| crystal | space group | theory | result |
|---|---|---|---|
| monoclinic B1 F4 Hg1 | C2/m, monoclinic | HSE06 hybrid DFT | electronic permittivity 2.30; lowest optical vibration at Γ -17 cm⁻¹; highest vibration at Γ, with the longitudinal shift 1197 cm⁻¹ |
| monoclinic copper iron fluoride (CuFeF₃) | P2₁/c, monoclinic | PBE+U | lattice constant a 5.381 Å; lattice constant b 5.972 Å; lattice constant c 9.656 Å; β of the conventional cell 122.2 ° |